First-principles data

* aluminum hafnium oxide Al₂HfO₅ in Cmcm: r²SCAN quadrupole coupling size (Hf) 484 MHz, highest NQR line (Hf) 102 MHz
* barium silver sulfide BaAg₂S₂ in P-3m1: r²SCAN energy above hull 26 meV/atom, cohesive energy 3.79 eV/atom, density 5.75 g/cm³
* La-Y compound La₂Y in Pnma: r²SCAN cohesive energy 3.98 eV/atom, density 5.47 g/cm³
* 2H β-GaSe: r²SCAN + SOC undoped Seebeck coefficient (a, 900 K) -663 μV/K, undoped Seebeck coefficient (c, 900 K) 393 μV/K
* scandium platinum indium germanide Sc₂Pt₄InGe in Amm2: r²SCAN volume 18 Å³ per atom
* Pm-3m SrMg(100) on I-4 Cu2ZnSnSe4(100): r²SCAN+rVV10 shortest distance across 2.55 Å, interface dipole -2.16 eV
* La₂Ag₂O₂TeSe in P4mm, missing Se atom: r²SCAN with HSE06 band edges transition level above valence band (+2/+1) 0.27 eV, transition level below conduction band (+2/+1) 1.78 eV, transition level above valence band (+1/0) 0.34 eV, transition level below conduction band (+1/0) 1.71 eV, transition level above valence band (0/-1) 1.95 eV, transition level below conduction band (0/-1) 0.10 eV
* CsInP₂O₇ in P2₁/c, at T = 300 K: r²SCAN cubic forces at classical thermal displacements percent of harmonic 13
* Lu2Ni2In in P4/mbm: r²SCAN elastic constant (C11) 147 GPa, elastic constant (C12) 76.0 GPa, elastic constant (C13) 78.1 GPa, elastic constant (C33) 125 GPa, elastic constant (C44) 57.4 GPa, elastic constant (C66) 49.9 GPa
* Nb-Ru-In compound Nb₂Ru₂In in Cmcm: r²SCAN resistivity times mean free path along worst axis 87.9 ×10⁻¹⁶ Ω m²
* TaNbBi2 in Pmm2: r²SCAN+SOC formation energy 0.4 eV per atom
* CaGa2Se4 in I422, N on Se's site, in the growth that favours it most: r²SCAN+rVV10 with HSE06 band edges formation energy with Fermi level at valence band top (charge +1) 2.75 eV, formation energy with Fermi level at valence band top (charge 0) 3.08 eV, formation energy with Fermi level at valence band top (charge -1) 3.73 eV
* tantalum niobium indium antimonide TaNb₅InSb in P4mm: Eliashberg theory (on r²SCAN's linear response, with PBEsol's spin-orbit correction) coherence length without defects 256 nm, product of λ and the phonons' mean square energy in r2SCAN, with any correction for spin-orbit coupling 162 meV², logarithmic mean energy of the phonons that couple in r2SCAN, with any correction for spin-orbit coupling 15.7 meV
* strontium niobium nitride Sr₅NbN₅ in Pbcm: r²SCAN shifted to the HSE06 gap calculated onset above band gap 0.46 eV, onset of direct absorption at 10 per μm 3.16 eV, direct absorption at 589 nm 0.00 per μm, efficiency of an ideal solar cell 0.5 μm thick by direct absorption 11.7 %
* Ta₄N₅ (100)/As₂Te₃ (001): r²SCAN+rVV10 with HSE06 band edges (remark: this method failed a lab check: a barrier's change between two metals on one substrate) electron barrier -0.03 eV, hole barrier 0.70 eV
* calcium ruthenium silicide CaRu₂Si₂ in I4/mmm: r²SCAN formation energy -0.8 eV per atom